NbGe₂ [P6₂22]
functional: r²SCAN
r2SCAN full-QHA average linear CTE at 300 K: 10.1 ppm/K
proportion of the positive part of the thermal expansion coefficient α at 300 K cancelled by phonons with Grüneisen parameter γ < 0, from the r2SCAN functional: 0.00 %

BaMn₂P₂ [I4/mmm]
functional: r²SCAN
r2SCAN full-QHA average linear CTE at 300 K: 17.5 ppm/K
proportion of the positive part of the thermal expansion coefficient α at 300 K cancelled by phonons with Grüneisen parameter γ < 0, from the r2SCAN functional: 0.00 %

Sc₃Al₅O₁₂ [Ia3̄d]
functional: r²SCAN
r2SCAN full-QHA average linear CTE at 300 K: 8.7 ppm/K
proportion of the positive part of the thermal expansion coefficient α at 300 K cancelled by phonons with Grüneisen parameter γ < 0, from the r2SCAN functional: 0.00 %